Within r²SCAN + SOC, p-type conduction in Sr2Zr3O8 (strontium zirconium oxide) [C2/m, #12] is found to have a maximum PF/τ at 300 K of 12 ×10¹⁰ W/(m K² s), a maximum PF/τ at 600 K of 19 ×10¹⁰ W/(m K² s) and a maximum PF/τ at 900 K of 21 ×10¹⁰ W/(m K² s).
A V_{Ba}^0 center in Ruddlesden-Popper Ba2ZrO4 (Ba-rich) was studied in r2SCAN meta-GGA, where its unrelaxed formation energy E_f equals 9.97 eV.